First-principles data

compound & functional & remark & result \\
\hline
Pnma Co2Si(001) on Fm-3m Ir(111) & r2SCAN+rVV10 & - & work of separation 4.72 J/m²; shortest distance across 2.37 Å; contact potential -0.89 eV \\
tetragonal InGaAs$_{2}$ (100) [zincblende (110)] grown on orthorhombic calcium chloride (110) & r2SCAN+rVV10 & - & work of separation 0.38 J/m²; shortest distance across 2.44 Å; interface dipole -0.31 eV \\
hexagonal zinc (0001) grown on ilmenite-type calcium stannate (0001) & r2SCAN+rVV10 & this method failed a lab check: work of separation & work of separation 0.51 J/m² \\
trigonal CaCd$_{2}$Sb$_{2}$ (0001) grown on cubic zirconia (111) & r2SCAN+rVV10 & - & work of separation 0.45 J/m²; shortest distance across 2.45 Å; interface dipole 0.57 eV \\
cubic FeCo (110) grown on orthorhombic strontium hafnate (001) & r2SCAN+rVV10 & this method failed a lab check: work of separation & work of separation 1.60 J/m² \\
gold (001)/tantalum hemicarbide (01$\bar{1}$1) interface & r2SCAN+rVV10 & - & work of separation 3.33 J/m²; work of adhesion (at most twice the metal's surface energy) 2.79 J/m²; contact angle 0 degrees; spacing 2.00 Å \\
cubic lead selenide (110) grown on orthorhombic barium metaniobate (010) & r2SCAN+rVV10 & - & work of separation 0.61 J/m²; shortest distance across 2.36 Å; interface dipole 0.07 eV \\
rhombohedral copper gallium oxide (01$\bar{1}$2) grown on tetragonal InGaAs$_{2}$ (100) [zincblende (110)], fit 2 & r2SCAN+rVV10 & - & work of separation 0.572 J/m²; shortest distance across 2.31 Å; interface dipole -0.0149 eV \\
cubic gallium phosphide (110) grown on cubic germanium telluride (100) & r2SCAN+rVV10 & - & work of separation 0.57 J/m²; shortest distance across 2.43 Å; interface dipole 0.29 eV \\
tetragonal strontium peroxide (001) grown on cubic gallium arsenide (100) & r2SCAN+rVV10 & - & work of separation 0.90 J/m²; shortest distance across 1.82 Å; interface dipole -1.34 eV \\
I-42m NiSi3P4(102) on F-43m ZnS(110) & r2SCAN+rVV10 & - & work of separation 1.37 J/m²; shortest distance across 2.23 Å; interface dipole 0.772 eV \\
rhombohedral bismuth (0001) grown on β-WP$_{2}$ (111) & r2SCAN+rVV10 & - & work of separation 0.853 J/m²; shortest distance across 2.81 Å; contact potential -0.696 eV \\
P4/nmm ThOSe(001) on I41/a SrZnF4(001) & r2SCAN+rVV10 & - & work of separation 0.84 J/m²; shortest distance across 2.68 Å; interface dipole 0.70 eV \\
monoclinic hafnium oxide (10$\bar{1}$) grown on zinc-blende zinc telluride (110) & r2SCAN+rVV10 & - & work of separation 0.761 J/m²; shortest distance across 1.85 Å; interface dipole -0.907 eV \\
cubic TiPtSn (110) grown on cuprite cuprous oxide (110) & r2SCAN+rVV10 & - & work of separation 2.49 J/m²; shortest distance across 1.88 Å; interface dipole 0.43 eV \\
cubic lutetium monosulfide (100) grown on perovskite yttrium scandate (100) & r2SCAN+rVV10 & this method failed a lab check: work of separation & work of separation 1.32 J/m² \\
Pnma PtSi(101) on P63/mmc PtSn(10-10) & r2SCAN+rVV10 & - & work of separation 1.82 J/m²; shortest distance across 2.60 Å; contact potential 0.579 eV \\
zinc-blende beryllium telluride (111)B grown on fergusonite praseodymium niobate (22$\bar{1}$) & r2SCAN+rVV10 & - & work of separation 1.32 J/m²; shortest distance across 1.55 Å; interface dipole 1.21 eV \\
tetragonal zinc silicon arsenide (100) grown on cubic silicon (110), fit 3 & r2SCAN+rVV10 & - & work of separation 1.56 J/m²; shortest distance across 2.32 Å; interface dipole -0.304 eV \\
orthorhombic magnesium dititanate (110) grown on wolframite indium niobate (010) & r2SCAN+rVV10 & - & work of separation 1.34 J/m²; shortest distance across 2.04 Å; interface dipole -0.02 eV \\
P6/mmm TaB2(0001) on P4/nmm SnO(001) & r2SCAN+rVV10 & this method failed a lab check: work of separation & work of separation 1.79 J/m² \\
P-3m1 HfSe2(0001) on F-43m YPtSb(110) & r2SCAN+rVV10 & - & work of separation 0.71 J/m²; shortest distance across 2.71 Å; interface dipole 1.23 eV \\
hafnium oxide (010) [Pbca] grown on orthorhombic Gd$_{3}$NbO$_{7}$ (010) & r2SCAN+rVV10 & - & work of separation 1.73 J/m²; shortest distance across 1.94 Å; interface dipole -0.25 eV \\
cubic nickel monoaluminide (110) grown on cubic ScPd$_{3}$ (110) & r2SCAN+rVV10 & - & work of separation 3.61 J/m²; shortest distance across 2.57 Å; contact potential 0.318 eV \\